DFT results

Q: What does r²SCAN+U give for USnCl6 (space group P-31c, trigonal)?
A: The saturation magnetisation μ_0M_s is 0.095 T.

Q: What does rVV10 give for ZrMoSe3Te (space group P3m1, trigonal) (biaxial ε_∥ = -0.5%, (0001) plane)?
A: The min. optical phonon freq. at Γ (imag. as negative) is 18.09 cm^-1.

Q: What does r²SCAN+rVV10 give for vanadium pentachloride (space group P-1, triclinic)?
A: The E_hull is 0.0 meV per atom, the cohesive energy (E_coh) is 3.19 eV atom⁻¹ and the ρ is 2.69 g/cm^3.

Q: What does r²SCAN + spin-orbit coupling give for p-type conduction in Ba2S3 (space group I4_1md, tetragonal)?
A: The peak relaxation-time-normalized power factor at room temperature is 14 ×10¹⁰ W/(m K² s), the peak relaxation-time-normalized power factor at 600 K is 22 ×10¹⁰ W/(m K² s) and the peak relaxation-time-normalized power factor at 900 K is 25 ×10¹⁰ W/(m K² s).